| crystal | space group | functional | result |
|---|---|---|---|
| indium scandium oxide (InScO3) | P63/mmc | PET-MAD-S 1.6 (machine-learned potential) | volume of the unit cell 127.8 Å³; number of atoms in the cell 10 |
| ScSeBr | Pmmn | rev-vdW-DF2 | volume of the unit cell (Z = 2) 159.8 Å³ |
| Ca3Y | Pm-3m | HSE12 | volume of the unit cell 163.0 Å³; number of atoms in the cell 4 |
| Be2SiO4 | R-3 | rev-vdW-DF2 | volume of the unit cell (hexagonal axes, Z = 18) 1128 Å³ |
| intermetallic Rh3Ni2 | C2/m | DFT (PBEsol) | volume of the unit cell (10 atoms) 123.3 Å³ |
| gadolinium silver germanide (GdAgGe) | P63mc | DFT (r2SCAN) | volume of the unit cell 129.1 Å³; number of formula units Z 2 |
| FePd2PtNi4 | Pmmm | MACE-MPA-0 (machine-learned potential) | volume of the unit cell (8 atoms) 103.3 Å³; volume per atom 12.92 Å³ |
| InGaPSb | P3m1 | DFT (PBE) | volume of the unit cell (12 atoms) 338.1 Å³ |
| gadolinium magnesium antimonide (Gd2MgSb4) | P-4m2 | r2SCAN+rVV10 | volume of the unit cell 198.0 Å³; number of atoms in the cell 7; volume per atom 28.28 Å³ |
| WC-type zirconium monosulfide | - | DFT (r2SCAN) | volume of the unit cell 35.80 Å³; number of formula units Z 1; volume per atom 17.90 Å³ |
| barium zirconium phosphide (BaZrP2) | R-3m | vdW-DF-C09 | volume of the unit cell (hexagonal axes, 12 atoms) 289.7 Å³ |
| VO | P4/nmm | HSEsol | volume of the unit cell 33.59 Å³; number of atoms in the cell 4 |
| silver iron sulfide | I-4 | DFT (r2SCAN) | volume of the unit cell 331.0 Å³; number of formula units Z 4; volume per atom 20.68 Å³ |
| intermetallic Ti5TaCo6 | Cmmm | EAM (force field) | volume of the unit cell (Z = 2) 339.6 Å³ |
| intermetallic Rh2VSn | I4/mmm | HSEsol | volume of the unit cell 118.7 Å³; number of atoms in the cell 8 |
| PbAs2O6 | P-31m | DFT (PBEsol) | volume of the unit cell (Z = 1) 115.1 Å³ |